Computed values

According to PBEsol, LaY4 (Cmmm) has a lowest optical phonon at the zone centre (negative if imaginary) of 39.69 cm⁻¹.

According to PBEsol, V5Ti (P-3m1) has a lowest optical phonon at the zone centre (negative if imaginary) of 93.33 cm⁻¹.